Simulation summary

At the DFT-PBEsol level, Mo5NiGe2 [I4/mcm] shows a theoretical density of 9.92 g cm⁻³ and a Fermi-level density of states of 0.74 per eV per atom.
According to r2SCAN+rVV10, CsSeO3 [Cc] has a theoretical density of 4.04 g cm⁻³ and a cohesive energy Ec of 3.73 eV atom⁻¹.
According to DFT-PBEsol, Ac2ZnSn [Fm-3m] (under biaxial strain of +1% in the (001) plane, other dimensions fixed) has a lowest optical-branch frequency at the BZ center (negative for an imaginary mode) of 80.55 cm^-1.
At the DFT-PBEsol level, CaY2Te3 [Immm] shows a calculated electronic band gap of 0.00 eV.